formula & symmetry & method & result \\
\hline
C15 V$_2$Ta & - & r2SCAN & unit cell volume (24 atoms) 357.8 Å³; volume per atom 14.91 Å³ \\
HInSe$_2$ & R3m & r2SCAN & unit cell volume (hexagonal axes) 296.2 Å³; number of atoms in the cell 12 \\